First-principles data

Within MS2, rock-salt hafnium(III) nitride [Fm-3m] is found to have a unit cell volume (8 atoms) of 90.87 Å³ and a volume per atom of 11.36 Å³.